Task: estimate the rev-vdW-DF2 result for WVSe2Te2 in P-6m2.
Answer: unit cell volume (Z = 1) 135.1 Å³

Task: estimate the r2SCAN+rVV10 result for LaScGe in I4/mmm.
Answer: unit cell volume 309.2 Å³ and number of atoms in the cell 12

Task: estimate the DFT-r2SCAN result for Ga7AlAs2Sb6 in Pm.
Answer: unit cell volume 438.1 Å³ and number of formula units Z 1

Q: What does DFT-r2SCAN give for La2PtGe in Amm2?
A: The unit cell volume is 212.0 Å³, the number of formula units Z is 2 and the volume per atom is 26.50 Å³.

Task: estimate the PET-MAD-S 1.6 (machine-learned potential) result for Pt5Ag in P4/mmm.
Answer: unit cell volume 94.02 Å³ and number of atoms in the cell 6

Q: What does optB88-vdW give for Ca3ZnCd3 in Imm2?
A: The unit cell volume (14 atoms) is 368.4 Å³.

Q: What does vdW-DF-C09 give for H2NiO2 in P-3m1?
A: The unit cell volume (Z = 1) is 35.98 Å³ and the volume per atom is 7.197 Å³.

Q: What does r2SCAN+U give for KNaU2O6 in Pmc2_1?
A: The unit cell volume is 303.2 Å³ and the number of formula units Z is 2.